Computed values

SevenNet-0 (machine-learned potential) predicts that Rb2CsNbO4 (#121) has a cell volume V (16 atoms) of 411.8 Å³ and a volume per atom of 25.74 Å³.

r2SCANh gives orthorhombic Ca3AsN a unit cell volume (Z = 4) of 426.6 Å³.

r2SCAN gives SrScPd2Al (#119) a cell volume of 217.6 Å³ and a number of atoms in the cell of 10.

r2SCAN gives Ba2Cu3O4Cl2 (I4/mmm) a volume of the conventional unit cell of 427.2 Å³, a number of formula units Z of 2 and a volume per atom of 19.42 Å³.

PET-MAD-S 1.6 (machine-learned potential) gives AlInPSb (#25) a cell volume V of 108.9 Å³ and a number of formula units Z of 1.

mBEEF gives K2HgSe (#225) a conventional cell volume (16 atoms) of 523.3 Å³.

HISS+SOC gives K2GaScO4 (#10) a cell volume V (Z = 1) of 101.7 Å³ and a volume per atom of 12.71 Å³.

r2SCAN+SOC gives Pt3In (#65) a cell volume (8 atoms) of 130.4 Å³.